{"compound": "K2CuP4O12", "space_group": "P21/c", "method": "r²SCAN", "remark": "the magnetic order is undecided", "magnetic moment [μB per formula unit]": 1.00}
{"compound": "SrNiF4", "space_group": "Cmc21", "method": "r²SCAN", "magnetic moment [μB per formula unit]": 0.00}
{"compound": "MnFe2Si", "space_group": "Fm-3m", "method": "HSE", "remark": "other calculations of this phase find no net moment", "magnetic moment [μB per formula unit]": 8.90}
{"compound": "Mg3MnO4", "space_group": "Pmmm", "method": "LDA+U", "magnetic moment [μB per formula unit]": 0.00}
{"compound": "CrSnO₂", "space_group": "P6₃/mmc", "method": "LDA+SOC", "magnetic moment [μB per formula unit]": 2.93}
{"compound": "Na₅V₂N₅", "space_group": "C2/m", "method": "revTPSS", "magnetic moment [μB per formula unit]": 0.00}
{"compound": "manganochromite (manganese chromite)", "method": "r2SCAN+U+rVV10", "magnetic moment [μB per formula unit]": 1.00}
{"compound": "CoSn₂I₆", "space_group": "C2/m", "method": "SCAN+rVV10", "remark": "another spin order may be lower", "magnetic moment [μB per formula unit]": 3.00}